ordered SrSe0.75S0.25 in R-3m by r2SCAN+rVV10 => mean Bader basin volume (Sr) 19.3 Å³, mean Bader basin volume (Se) 40.7 Å³, mean Bader basin volume (S) 37.0 Å³
Cs2Sn2Ge2O7 in P-3m1 by r2SCAN => mean Bader basin volume (Cs) 32.9 Å³, mean Bader basin volume (Sn) 27.1 Å³, mean Bader basin volume (Ge) 8.1 Å³, mean Bader basin volume (O) 16.6 Å³
C13H9MnNO5 in Imma by r2SCAN+rVV10 => mean Bader basin volume (N) 9.6 Å³, mean Bader basin volume (H) 6.4 Å³, mean Bader basin volume (Mn) 9.5 Å³, mean Bader basin volume (C) 10.5 Å³, mean Bader basin volume (O) 15.1 Å³
CsPN2 in C2/c by r2SCAN => mean Bader basin volume (Cs) 36.1 Å³, mean Bader basin volume (P) 3.9 Å³, mean Bader basin volume (N) 19.6 Å³
V5Si3B in P6_3/mcm by r2SCAN => mean Bader basin volume (V) 9.6 Å³, mean Bader basin volume (Si) 16.2 Å³, mean Bader basin volume (B) 10.3 Å³
K2AgGeBr5 in Cmc21 by r2SCAN+rVV10 => mean Bader basin volume (K) 21.5 Å³, mean Bader basin volume (Ag) 23.6 Å³, mean Bader basin volume (Ge) 18.4 Å³, mean Bader basin volume (Br) 36.9 Å³
Y2IrPdGa4 in Amm2 by r2SCAN => mean Bader basin volume (Y) 15.2 Å³, mean Bader basin volume (Ir) 24.7 Å³, mean Bader basin volume (Pd) 21.5 Å³, mean Bader basin volume (Ga) 17.3 Å³
Ag2Al in Cm by r2SCAN => mean Bader basin volume (Ag) 18.7 Å³, mean Bader basin volume (Al) 12.3 Å³